Within r2SCAN, Ca₆₄Ti₂₆La₁₀ glass (at.%) (remark: a learned potential made the glass; the alloy has partly unmixed) is found to have a vibrational specific heat (harmonic, T = 100 K) of 0.361 J/(g K), a vibrational specific heat (harmonic, T = 150 K) of 0.418 J/(g K), a vibrational specific heat (harmonic, T = 200 K) of 0.443 J/(g K), a vibrational specific heat (harmonic, T = 250 K) of 0.455 J/(g K), a vibrational specific heat (harmonic, T = 300 K) of 0.462 J/(g K) and a vibrational specific heat (harmonic, T = 400 K) of 0.469 J/(g K).

amorphous (SiO₂)₀.₆₆₇(K₂O)₀.₂(P₂O₅)₀.₀₈(Na₂O)₀.₀₅₃ was studied in r²SCAN+rVV10 (remark: a learned potential made the glass), where its vibrational specific heat (harmonic, T = 100 K) equals 0.345 J/(g K), its vibrational specific heat (harmonic, T = 150 K) equals 0.480 J/(g K), its vibrational specific heat (harmonic, T = 200 K) equals 0.586 J/(g K), its vibrational specific heat (harmonic, T = 250 K) equals 0.672 J/(g K), its vibrational specific heat (harmonic, T = 300 K) equals 0.743 J/(g K) and its vibrational specific heat (harmonic, T = 400 K) equals 0.850 J/(g K).

Within r²SCAN+rVV10, an amorphous solid of 22.8% PbO, 5.8% Bi2O3, 13.0% Al2O3, 58.5% SiO2 by moles (remark: a learned potential made the glass) is found to have a vibrational specific heat (harmonic, T = 500 K) of 0.519 J/(g K) and a vibrational specific heat (harmonic, T = 600 K) of 0.546 J/(g K).

Within r2SCAN, amorphous Ta65Ir21Si14 (remark: a learned potential made the glass) is found to have a vibrational specific heat (harmonic, T = 100 K) of 0.106 J/(g K), a vibrational specific heat (harmonic, T = 150 K) of 0.126 J/(g K), a vibrational specific heat (harmonic, T = 200 K) of 0.136 J/(g K), a vibrational specific heat (harmonic, T = 250 K) of 0.142 J/(g K), a vibrational specific heat (harmonic, T = 300 K) of 0.145 J/(g K) and a vibrational specific heat (harmonic, T = 400 K) of 0.149 J/(g K).

Within r²SCAN+rVV10, amorphous B₅₉N₃₀H₁₁ (1.821 g/cc) (remark: a learned potential made the glass) is found to have a vibrational specific heat (harmonic, T = 100 K) of 0.211 J/(g K), a vibrational specific heat (harmonic, T = 150 K) of 0.401 J/(g K), a vibrational specific heat (harmonic, T = 200 K) of 0.608 J/(g K), a vibrational specific heat (harmonic, T = 250 K) of 0.811 J/(g K), a vibrational specific heat (harmonic, T = 300 K) of 0.999 J/(g K) and a vibrational specific heat (harmonic, T = 400 K) of 1.31 J/(g K).

Within r²SCAN+rVV10, melt-quenched amorphous Ta$_{14.2}$Ti$_{11.8}$Ge$_{5}$O$_{69}$ (remark: a learned potential made the glass) is found to have a vibrational specific heat (harmonic, T = 500 K) of 0.474 J/(g K) and a vibrational specific heat (harmonic, T = 600 K) of 0.492 J/(g K).

Within r2SCAN, amorphous Cu74Y26 (remark: a learned potential made the glass) is found to have a vibrational specific heat (harmonic, T = 500 K) of 0.350 J/(g K) and a vibrational specific heat (harmonic, T = 600 K) of 0.352 J/(g K).

amorphous Sn78Zn15Ga7 oxide was studied in r²SCAN+rVV10 (remark: a learned potential made the glass), where its vibrational specific heat (harmonic, T = 100 K) equals 0.165 J/(g K), its vibrational specific heat (harmonic, T = 150 K) equals 0.245 J/(g K), its vibrational specific heat (harmonic, T = 200 K) equals 0.308 J/(g K), its vibrational specific heat (harmonic, T = 250 K) equals 0.355 J/(g K), its vibrational specific heat (harmonic, T = 300 K) equals 0.390 J/(g K) and its vibrational specific heat (harmonic, T = 400 K) equals 0.434 J/(g K).

Within r²SCAN+rVV10, amorphous Al50Ge50 oxide (remark: a learned potential made the glass) is found to have a vibrational specific heat (harmonic, T = 500 K) of 0.745 J/(g K) and a vibrational specific heat (harmonic, T = 600 K) of 0.781 J/(g K).

Within r2SCAN, amorphous Ta₆₅N₃₅ (at.%) (remark: a learned potential made the glass; some cells are partly ordered) is found to have a vibrational specific heat (harmonic, T = 100 K) of 0.101 J/(g K), a vibrational specific heat (harmonic, T = 150 K) of 0.129 J/(g K), a vibrational specific heat (harmonic, T = 200 K) of 0.148 J/(g K), a vibrational specific heat (harmonic, T = 250 K) of 0.161 J/(g K), a vibrational specific heat (harmonic, T = 300 K) of 0.171 J/(g K) and a vibrational specific heat (harmonic, T = 400 K) of 0.183 J/(g K).

amorphous (SiO₂)₀.₆₅₉(La₂O₃)₀.₁₇₆(TiO₂)₀.₁₆₅ was studied in r²SCAN+rVV10 (remark: a learned potential made the glass), where its vibrational specific heat (harmonic, T = 500 K) equals 0.633 J/(g K) and its vibrational specific heat (harmonic, T = 600 K) equals 0.665 J/(g K).

amorphous Ga₂₆Ge₁₂Te₆₂ (at.%) was studied in r²SCAN+rVV10 (remark: a learned potential made the glass), where its vibrational specific heat (harmonic, T = 500 K) equals 0.232 J/(g K) and its vibrational specific heat (harmonic, T = 600 K) equals 0.233 J/(g K).

Within r²SCAN+rVV10, amorphous Al61Li20Sr19 oxide (remark: a learned potential made the glass) is found to have a vibrational specific heat (harmonic, T = 500 K) of 0.875 J/(g K) and a vibrational specific heat (harmonic, T = 600 K) of 0.915 J/(g K).

amorphous Al₀.₇₅Sr₀.₁₅La₀.₁O₀.₇₇N₀.₄₃ was studied in r²SCAN+rVV10 (remark: a learned potential made the glass), where its vibrational specific heat (harmonic, T = 500 K) equals 0.715 J/(g K) and its vibrational specific heat (harmonic, T = 600 K) equals 0.748 J/(g K).

Within r²SCAN+rVV10, amorphous Sb11Te89 (remark: a learned potential made the glass) is found to have a vibrational specific heat (harmonic, T = 100 K) of 0.170 J/(g K), a vibrational specific heat (harmonic, T = 150 K) of 0.183 J/(g K), a vibrational specific heat (harmonic, T = 200 K) of 0.189 J/(g K), a vibrational specific heat (harmonic, T = 250 K) of 0.191 J/(g K), a vibrational specific heat (harmonic, T = 300 K) of 0.193 J/(g K) and a vibrational specific heat (harmonic, T = 400 K) of 0.194 J/(g K).

amorphous SiO₂–TiO₂ (91 mol% SiO₂, 9 mol% TiO₂) was studied in r²SCAN+rVV10 (remark: a learned potential made the glass), where its vibrational specific heat (harmonic, T = 500 K) equals 0.951 J/(g K) and its vibrational specific heat (harmonic, T = 600 K) equals 1.01 J/(g K).